Calculated properties

formula; space group; case; method; mean isomer shift against EuF3 [mm/s]
Eu3Ge2As4; P2_1/c; Eu-151 Mossbauer data; r²SCAN+rVV10; -9.6